Simulation summary

Calculations on Ni5InSe8 (F-43m) with r2SCAN yield a minimum Ni–Se interatomic distance of 2.39 Å and a minimum In–Se interatomic distance of 2.53 Å.
With r2SCAN, we obtain for RhIr (C2/m) a smallest iridium–iridium separation d_min of 2.67 Å and a smallest rhodium–rhodium separation d_min of 2.67 Å.
With r2SCAN, we obtain for tetragonal Mg4Pd3In8 (P-4m2) a minimum Pd–In interatomic distance of 2.72 Å, a minimum Mg–Pd interatomic distance of 2.74 Å and a smallest indium–indium separation d_min of 3.19 Å.
Calculations on Li4CuNBr2 (Immm) with r2SCAN yield a minimum Cu–N interatomic distance of 1.84 Å, a minimum Li–N interatomic distance of 1.98 Å and a minimum Li–Br interatomic distance of 2.66 Å.
With r2SCAN+rVV10, we obtain for C10H11FINO2 (P-1) a minimum H–N interatomic distance of 1.01 Å, a minimum C–H interatomic distance of 1.08 Å, a minimum C–O interatomic distance of 1.21 Å, a minimum C–F interatomic distance of 1.35 Å, a smallest carbon–carbon separation d_min of 1.38 Å and a minimum C–N interatomic distance of 1.38 Å.
With r2SCAN, we obtain for Ba5Pt2GaO11 (Pnma) a minimum Ga–O interatomic distance of 1.80 Å, a minimum Pt–O interatomic distance of 1.95 Å and a minimum Ba–O interatomic distance of 2.48 Å.
Calculations on Co5Ni7 (Cmmm) with r2SCAN yield a minimum Co–Ni interatomic distance of 2.44 Å, a smallest nickel–nickel separation d_min of 2.44 Å and a smallest cobalt–cobalt separation d_min of 2.45 Å.
With r2SCAN, we obtain for WMnIr2 (P4/mmm) a minimum Mn–Ir interatomic distance of 2.70 Å and a minimum W–Ir interatomic distance of 2.70 Å.
With r2SCAN, we obtain for Y3MgCu2 (P4/mmm) a minimum Y–Cu interatomic distance of 2.95 Å and a minimum Y–Mg interatomic distance of 3.39 Å.
With r2SCAN+rVV10, we obtain for monoclinic Li(NH3)B3H8 (Cc) a minimum N–H interatomic distance of 1.02 Å, a minimum B–H interatomic distance of 1.20 Å and a minimum Li–H interatomic distance of 1.86 Å.
With r2SCAN+rVV10, we obtain for orthorhombic Ba3SrPd (Pmn21) a minimum Sr–Pd interatomic distance of 3.05 Å and a minimum Ba–Pd interatomic distance of 3.12 Å.
With r2SCAN+rVV10, we obtain for FrKBr2 (R-3m) a minimum K–Br interatomic distance of 3.31 Å and a minimum Fr–Br interatomic distance of 3.65 Å.
With r2SCAN+rVV10, we obtain for orthorhombic Ag3PTe4 (Pmn21) a minimum P–Te interatomic distance of 2.47 Å and a minimum Ag–Te interatomic distance of 2.73 Å.
With r2SCAN, we obtain for cubic Zr4Pt2N (Fd-3m) a minimum Zr–N interatomic distance of 2.33 Å and a minimum Zr–Pt interatomic distance of 2.77 Å.
Calculations on monoclinic TaNbW (C2/m) with r2SCAN yield a minimum Nb–W interatomic distance of 2.77 Å and a minimum Ta–W interatomic distance of 2.78 Å.
Calculations on monoclinic BaMg2Si2 (P21/m) with r2SCAN yield a smallest silicon–silicon separation d_min of 2.62 Å, a minimum Mg–Si interatomic distance of 2.69 Å and a minimum Ba–Si interatomic distance of 3.37 Å.
With r2SCAN+rVV10, we obtain for K2Ag2PuSe4 (C2/m) a minimum Ag–Se interatomic distance of 2.62 Å, a minimum Pu–Se interatomic distance of 2.85 Å and a minimum K–Se interatomic distance of 3.33 Å.
With r2SCAN, we obtain for orthorhombic MgHf3In4 (Pmna) a minimum Hf–In interatomic distance of 3.02 Å and a minimum Mg–In interatomic distance of 3.07 Å.
With r2SCAN, we obtain for monoclinic Sc6As2PSe3 (C2/m) a minimum Sc–P interatomic distance of 2.60 Å, a minimum Sc–As interatomic distance of 2.67 Å and a minimum Sc–Se interatomic distance of 2.76 Å.
Calculations on PbInI2Cl (Cmcm) with r2SCAN+rVV10 yield a minimum Pb–Cl interatomic distance of 2.92 Å, a minimum In–Cl interatomic distance of 3.14 Å and a minimum Pb–I interatomic distance of 3.21 Å.
Calculations on orthorhombic Ca2Rh2Zn (Immm) with r2SCAN yield a minimum Rh–Zn interatomic distance of 2.53 Å and a minimum Ca–Rh interatomic distance of 2.98 Å.
With r2SCAN, we obtain for ScCr2C2 (Fddd) a minimum Cr–C interatomic distance of 1.91 Å and a minimum Sc–C interatomic distance of 2.34 Å.
Calculations on trigonal YAlWO6 (P-31c) with r2SCAN yield a minimum Al–O interatomic distance of 1.90 Å, a minimum W–O interatomic distance of 1.92 Å and a minimum Y–O interatomic distance of 2.30 Å.
With r2SCAN, we obtain for Ca3PdAs2 (Pnma) a minimum Pd–As interatomic distance of 2.58 Å and a minimum Ca–Pd interatomic distance of 2.90 Å.